Simulation summary

| Compound | Space group | Case | Functional | Remark | Result |
|---|---|---|---|---|---|
| FeNb2S6 | Cc | - | PBEsol+DMFT | - | maximum dynamically screened moment of a d shell in the paramagnetic state 0.652 Bohr magnetons; largest equal-time local magnetic moment of any d shell 1.819 Bohr magnetons; mass enhancement factor 1.565 |
| CrZrCN | R3m | Hf substituting for Zr, 14.3% Hf | PBEsol+DMFT | not the ground state | maximum dynamically screened moment of a d shell in the paramagnetic state 2.602 Bohr magnetons; largest equal-time local magnetic moment of any d shell 2.957 Bohr magnetons |
| Li2CuO2 | C2/m | Se_O, 1-in-12 replacement | PBEsol+DMFT | - | maximum dynamically screened moment of a d shell in the paramagnetic state 0.856 Bohr magnetons; largest equal-time local magnetic moment of any d shell 0.950 Bohr magnetons |
| NiVO4 | C2/m | - | PBEsol+DMFT | - | maximum dynamically screened moment of a d shell in the paramagnetic state 0.862 Bohr magnetons; largest equal-time local magnetic moment of any d shell 1.448 Bohr magnetons; mass enhancement factor 2.997 |
| YNiB2 | Amm2 | - | PBEsol+DMFT | - | maximum dynamically screened moment of a d shell in the paramagnetic state 0.069 Bohr magnetons; largest equal-time local magnetic moment of any d shell 1.073 Bohr magnetons; mass enhancement factor 1.096 |
| CaCdMn8As4 | P2/m | - | PBEsol+DMFT | - | maximum dynamically screened moment of a d shell in the paramagnetic state 3.671 Bohr magnetons; largest equal-time local magnetic moment of any d shell 3.791 Bohr magnetons |
| Sc2MnS4 | I41/amd | In substituting for Sc, 1 in 8 | PBEsol+DMFT | not the ground state | maximum dynamically screened moment of a d shell in the paramagnetic state 4.704 Bohr magnetons; largest equal-time local magnetic moment of any d shell 4.736 Bohr magnetons |
| MnSnSe4 | C2/m | two-dimensional crystal, 1 monolayer | PBEsol+DMFT | - | maximum dynamically screened moment of a d shell in the paramagnetic state 3.215 Bohr magnetons; largest equal-time local magnetic moment of any d shell 3.438 Bohr magnetons |